monoclinic Zn2MgSTeSe (space group C2, no. 5)
functional: HSE06 hybrid DFT
remark: doubtful: it includes the strain energy of another functional's geometry
energy of mixing ΔE_mix (reference states: MgZn2SSe2 and MgZn2STe2, both in space group Imm2): 7.87 meV per atom